First-principles data

baddeleyite (zirconium oxide), nearest-neighbor C_O–Ga_Zr pair by DFT-HSE06 (remark: shallow levels aren't counted) -> minimum stable charge -3 e
cubic indium sesquioxide, nearest-neighbor Zn_In–F_i pair by DFT-HSE06 (remark: Zn_In–F_i can rearrange into a lower defect; shallow levels aren't counted) -> minimum stable charge -2 e